First-principles data

## CuNiMg (space group Imma, #74)
r²SCAN results
E_form: -0.13 eV/atom

## Co₆WTi (space group P6̄m2, #187)
SevenNet-l3i5 (machine-learned potential) results
volume: 11.6 A^3/atom

## Mo₂Cs₃Cl₉ (space group P6₃/mmc, #194)
r2SCAN+U+rVV10 results
E_form: -1.82 eV/atom

## LuTeCl (space group P6₃mc, #186)
PBE results
D_calc: 5.29 g/cm3
E_compound − E_competing phases: 116 meV per atom
cohesive energy of the solid: 4.30 eV/atom

## TlRb₂Cl₃ (space group P3̄m1, #164)
r2SCAN+rVV10 results
total magnetic moment per atom: 0.00 μ_B/atom

## Mg₂Cs₃F₇ (space group I4/mmm, #139)
HSE06 results
E_form: -3.22 eV/atom

## ZrHfS₆ (space group Pm, #6)
r2SCAN+D3 results
E_form: -1.42 eV/atom

## SbB₄As₃O₁₆ (space group P4̄, #81)
r2SCAN+rVV10 results
D_calc: 3.87 g/cm3
cohesive energy of the solid: 5.28 eV/atom

## Cu₄LaBaO₈ (space group Cmmm, #65)
r²SCAN results
remark: the magnetic order is undecided
total magnetic moment per atom: 0.07 μ_B/atom

## MoWN₂ (space group P3̄m1, #164)
SevenNet-l3i5 (machine-learned potential) results
volume: 10.3 A^3/atom

## 2H-SnS₂ (space group P3̄m1, #164)
LDA results
calculated bandgap: 1.02 eV
observed: band gap = 2.3 eV (hexagonal)

## YGa2 (space group P6/mmm)
PBEsol results
remark: doubtful
lowest ω_opt(Γ) (< 0 if imaginary): 44.21 cm^-1

## Lu2B4O8(C2O4) (space group C2)
r²SCAN results
volume: 11.7 A^3/atom

## KAg2PSe4 (space group I-42m)
r2SCAN+rVV10 results
volume: 25.3 A^3/atom

## AlP₃O₉ (space group I4̄2d, #122)
r²SCAN results
electronic part of the relative permittivity at the r²SCAN level: 2.04

## InPt₂Gd (space group P6₃/mmc, #194)
r²SCAN results
K0: 132 GPa